## orthorhombic AuSn$_2$ (space group Pnnm, no. 58)
r²SCAN results
⟨V$_{Bader}$⟩(Au): 26.0 Å^3
⟨V$_{Bader}$⟩(Sn): 24.9 Å^3

## hexagonal BeCrCm$_3$S$_7$ (space group P6$_3$, no. 173)
r²SCAN results
⟨V$_{Bader}$⟩(Be): 2.0 Å^3
⟨V$_{Bader}$⟩(Cr): 9.5 Å^3
average Bader volume of Cm: 19.3 Å^3
⟨V$_{Bader}$⟩(S): 25.7 Å^3

## PdCu3Zn (space group C2/m)
r²SCAN results
⟨V$_{Bader}$⟩(Pd): 16.2 Å^3
⟨V$_{Bader}$⟩(Cu): 11.8 Å^3
⟨V$_{Bader}$⟩(Zn): 11.5 Å^3

## orthorhombic SrCo$_2$SbN (space group Cmcm, no. 63)
r²SCAN results
⟨V$_{Bader}$⟩(Sr): 17.0 Å^3
⟨V$_{Bader}$⟩(Co): 13.8 Å^3
⟨V$_{Bader}$⟩(Sb): 26.1 Å^3
⟨V$_{Bader}$⟩(N): 13.7 Å^3

## orthorhombic BaInSn$_2$ (space group Pnma, no. 62)
r²SCAN results
⟨V$_{Bader}$⟩(Ba): 30.3 Å^3
⟨V$_{Bader}$⟩(In): 31.4 Å^3
⟨V$_{Bader}$⟩(Sn): 35.9 Å^3

## orthorhombic CuSc$_7$S$_5$ (space group Cmcm, no. 63)
r²SCAN results
⟨V$_{Bader}$⟩(Cu): 32.0 Å^3
⟨V$_{Bader}$⟩(Sc): 12.2 Å^3
⟨V$_{Bader}$⟩(S): 24.5 Å^3

## monoclinic K$_2$IrBr$_4$Cl$_2$ (space group C2/m, no. 12)
r2SCAN+rVV10 results
⟨V$_{Bader}$⟩(K): 21.1 Å^3
⟨V$_{Bader}$⟩(Ir): 15.2 Å^3
⟨V$_{Bader}$⟩(Br): 34.0 Å^3
⟨V$_{Bader}$⟩(Cl): 28.3 Å^3

## trigonal Zr$_3$Ni$_8$Au (space group P3m1, no. 156)
r²SCAN results
⟨V$_{Bader}$⟩(Zr): 13.2 Å^3
⟨V$_{Bader}$⟩(Ni): 12.8 Å^3
⟨V$_{Bader}$⟩(Au): 19.3 Å^3

## tetragonal La$_2$MgCoTe (space group P4/mmm, no. 123)
r2SCAN+rVV10 results
⟨V$_{Bader}$⟩(La): 24.8 Å^3
⟨V$_{Bader}$⟩(Mg): 9.2 Å^3
⟨V$_{Bader}$⟩(Co): 27.5 Å^3
⟨V$_{Bader}$⟩(Te): 44.9 Å^3

## FeBr2 (space group C2/m)
r2SCAN+U+rVV10 results
⟨V$_{Bader}$⟩(Fe): 11.7 Å^3
⟨V$_{Bader}$⟩(Br): 32.4 Å^3

## monoclinic K$_2$PtRh$_2$Se$_6$ (space group C2/m, no. 12)
r2SCAN+rVV10 results
⟨V$_{Bader}$⟩(K): 21.8 Å^3
⟨V$_{Bader}$⟩(Pt): 18.0 Å^3
⟨V$_{Bader}$⟩(Rh): 15.8 Å^3
⟨V$_{Bader}$⟩(Se): 28.6 Å^3

## monoclinic La$_4$SiAsSe$_2$ (space group P2/m, no. 10)
r2SCAN+rVV10 results
⟨V$_{Bader}$⟩(La): 23.5 Å^3
⟨V$_{Bader}$⟩(Si): 35.8 Å^3
⟨V$_{Bader}$⟩(As): 35.1 Å^3
⟨V$_{Bader}$⟩(Se): 34.5 Å^3

## triclinic ordered Ge$_{0.4375}$Si$_{0.5625}$ (space group P1, no. 1)
r²SCAN results
⟨V$_{Bader}$⟩(Ge): 22.8 Å^3
⟨V$_{Bader}$⟩(Si): 20.0 Å^3

## hexagonal ScAu$_2$Zn$_3$ (space group P6/mmm, no. 191)
r²SCAN results
⟨V$_{Bader}$⟩(Sc): 12.7 Å^3
⟨V$_{Bader}$⟩(Au): 21.9 Å^3
⟨V$_{Bader}$⟩(Zn): 15.0 Å^3

## GdTaO4 (space group I41/a)
r²SCAN results
⟨V$_{Bader}$⟩(Gd): 13.7 Å^3
⟨V$_{Bader}$⟩(Ta): 10.0 Å^3
⟨V$_{Bader}$⟩(O): 13.2 Å^3

## cubic LaSc$_3$Fe (space group Pm-3m, no. 221)
r²SCAN results
⟨V$_{Bader}$⟩(La): 32.1 Å^3
⟨V$_{Bader}$⟩(Sc): 16.6 Å^3
⟨V$_{Bader}$⟩(Fe): 41.9 Å^3

## orthorhombic Mn$_3$Al$_5$ (space group Cmmm, no. 65)
r²SCAN results
⟨V$_{Bader}$⟩(Mn): 15.9 Å^3
⟨V$_{Bader}$⟩(Al): 13.1 Å^3

## tetragonal ordered Hf$_{0.8}$Ti$_{0.2}$Ru (space group P4/mmm, no. 123)
r²SCAN results
⟨V$_{Bader}$⟩(Hf): 12.7 Å^3
⟨V$_{Bader}$⟩(Ti): 9.6 Å^3
⟨V$_{Bader}$⟩(Ru): 20.7 Å^3

## YRh3H6 (space group R32)
r²SCAN results
⟨V$_{Bader}$⟩(Y): 13.4 Å^3
⟨V$_{Bader}$⟩(Rh): 16.1 Å^3
⟨V$_{Bader}$⟩(H): 3.8 Å^3

## orthorhombic Zr$_2$Ni$_3$Pt$_3$ (space group Pmmm, no. 47)
r²SCAN results
⟨V$_{Bader}$⟩(Zr): 11.7 Å^3
⟨V$_{Bader}$⟩(Ni): 12.5 Å^3
⟨V$_{Bader}$⟩(Pt): 18.8 Å^3

## triclinic C$_{10}$H$_{10}$FNO$_3$S (space group P-1, no. 2)
r2SCAN+rVV10 results
⟨V$_{Bader}$⟩(C): 9.3 Å^3
⟨V$_{Bader}$⟩(H): 5.8 Å^3
⟨V$_{Bader}$⟩(O): 18.1 Å^3
⟨V$_{Bader}$⟩(N): 14.0 Å^3
⟨V$_{Bader}$⟩(S): 15.8 Å^3
⟨V$_{Bader}$⟩(F): 15.6 Å^3

## triclinic C$_{12}$H$_{16}$Cl$_2$MnN$_2$O$_3$ (space group P-1, no. 2)
r2SCAN+rVV10 results
⟨V$_{Bader}$⟩(N): 14.1 Å^3
⟨V$_{Bader}$⟩(H): 5.4 Å^3
⟨V$_{Bader}$⟩(Mn): 10.5 Å^3
⟨V$_{Bader}$⟩(C): 10.1 Å^3
⟨V$_{Bader}$⟩(O): 16.6 Å^3
⟨V$_{Bader}$⟩(Cl): 33.7 Å^3

## monoclinic Mo$_2$Ni$_5$Pt$_2$ (space group C2/m, no. 12)
r²SCAN results
⟨V$_{Bader}$⟩(Mo): 12.6 Å^3
⟨V$_{Bader}$⟩(Ni): 10.9 Å^3
⟨V$_{Bader}$⟩(Pt): 17.0 Å^3

## monoclinic MgIn$_3$Ga$_2$ (space group C2/m, no. 12)
r²SCAN results
⟨V$_{Bader}$⟩(Mg): 7.4 Å^3
⟨V$_{Bader}$⟩(In): 27.8 Å^3
⟨V$_{Bader}$⟩(Ga): 23.3 Å^3

## orthorhombic ZrMnNi (space group Imma, no. 74)
r²SCAN results
⟨V$_{Bader}$⟩(Zr): 15.2 Å^3
⟨V$_{Bader}$⟩(Mn): 14.6 Å^3
⟨V$_{Bader}$⟩(Ni): 15.9 Å^3

## monoclinic BaSr$_3$Ca$_8$ (space group Cm, no. 8)
r²SCAN results
⟨V$_{Bader}$⟩(Ba): 45.6 Å^3
⟨V$_{Bader}$⟩(Sr): 36.7 Å^3
⟨V$_{Bader}$⟩(Ca): 51.6 Å^3

## tetragonal HfRh$_4$Zn$_2$In (space group P4/mmm, no. 123)
r²SCAN results
⟨V$_{Bader}$⟩(Hf): 12.0 Å^3
⟨V$_{Bader}$⟩(Rh): 17.6 Å^3
⟨V$_{Bader}$⟩(Zn): 11.5 Å^3
⟨V$_{Bader}$⟩(In): 14.2 Å^3

## LaPt2SnSb (space group P4/nmm)
r²SCAN results
⟨V$_{Bader}$⟩(La): 22.8 Å^3
⟨V$_{Bader}$⟩(Pt): 24.7 Å^3
⟨V$_{Bader}$⟩(Sn): 20.2 Å^3
⟨V$_{Bader}$⟩(Sb): 21.2 Å^3

## tetragonal Hf$_4$Fe$_3$Al$_{16}$ (space group P4/mmm, no. 123)
r²SCAN results
⟨V$_{Bader}$⟩(Hf): 16.2 Å^3
⟨V$_{Bader}$⟩(Fe): 29.2 Å^3
⟨V$_{Bader}$⟩(Al): 13.4 Å^3

## tetragonal Ta$_4$Cr$_3$Mn (space group P4/mmm, no. 123)
r²SCAN results
⟨V$_{Bader}$⟩(Ta): 15.8 Å^3
⟨V$_{Bader}$⟩(Cr): 13.3 Å^3
⟨V$_{Bader}$⟩(Mn): 14.1 Å^3

## YAuSe2 (space group Pmn21)
r2SCAN+rVV10 results
⟨V$_{Bader}$⟩(Y): 15.4 Å^3
⟨V$_{Bader}$⟩(Au): 25.7 Å^3
⟨V$_{Bader}$⟩(Se): 29.3 Å^3

## tetragonal PtCuIn$_4$ (space group P4/mmm, no. 123)
r²SCAN results
⟨V$_{Bader}$⟩(Pt): 25.4 Å^3
⟨V$_{Bader}$⟩(Cu): 17.2 Å^3
⟨V$_{Bader}$⟩(In): 21.4 Å^3